Simulation summary

[r2SCAN] LaPt2Au3 (P6/mmm): mean Bader charge on lanthanum atoms = 1.78 e, mean Bader charge on platinum atoms = -0.49 e, mean Bader charge on gold atoms = -0.27 e
[r2SCAN+U] NaLi2Ni(CO3)(PO4) (P21): mean Bader charge on sodium atoms = 0.89 e, mean Bader charge on lithium atoms = 0.91 e, mean Bader charge on nickel atoms = 1.38 e, mean Bader charge on carbon atoms = 2.35 e, mean Bader charge on phosphorus atoms = 3.87 e, mean Bader charge on oxygen atoms = -1.47 e
[r2SCAN] Sc4SbPTe2 (P2/m): mean Bader charge on scandium atoms = 1.60 e, mean Bader charge on antimony atoms = -1.68 e, mean Bader charge on phosphorus atoms = -2.02 e, mean Bader charge on tellurium atoms = -1.34 e
[r2SCAN+U] YFeO3 (P63/mmc): mean Bader charge on yttrium atoms = 2.25 e, mean Bader charge on iron atoms = 1.87 e, mean Bader charge on oxygen atoms = -1.37 e
[r2SCAN] CaLa3Ir2 (Ibam): mean Bader charge on calcium atoms = 1.13 e, mean Bader charge on lanthanum atoms = 1.21 e, mean Bader charge on iridium atoms = -2.38 e
[r2SCAN] ScZrS3 (P-6c2): mean Bader charge on scandium atoms = 1.78 e, mean Bader charge on zirconium atoms = 1.98 e, mean Bader charge on sulfur atoms = -1.25 e
[r2SCAN] LaY2Au3 (P4/mmm): mean Bader charge on lanthanum atoms = 1.42 e, mean Bader charge on yttrium atoms = 1.74 e, mean Bader charge on gold atoms = -1.64 e
[r2SCAN+U] LiTlNpI6 (P-31c): mean Bader charge on lithium atoms = 0.91 e, mean Bader charge on thallium atoms = 0.65 e, mean Bader charge on neptunium atoms = 1.95 e, mean Bader charge on iodine atoms = -0.59 e